DFT results

r2SCAN predicts that Fe2IrCu (space group Cmmm, no. 65) has a computed band gap of 0.00 eV.